a-Ge14As14Te14Se58 by r2SCAN with HSE06's shift (remark: a learned potential made the glass) → index of refraction (n) for 1550 nm light 2.775
amorphous As26Sb18Ge14Se42 by r2SCAN with HSE06's shift (remark: a learned potential made the glass) → index of refraction (n) for 1550 nm light 3.590
amorphous Se0.55Ge0.26In0.19 by r2SCAN with HSE06's shift (remark: a learned potential made the glass) → index of refraction (n) for 1550 nm light 3.252
amorphous Ge0.36Se0.32Te0.32 by r2SCAN with HSE06's shift (remark: a learned potential made the glass) → index of refraction (n) for 1550 nm light 3.308
amorphous Te-Si (30 at.% Si, balance Te) by r2SCAN with HSE06's shift (remark: a learned potential made the glass) → index of refraction (n) for 1550 nm light 2.972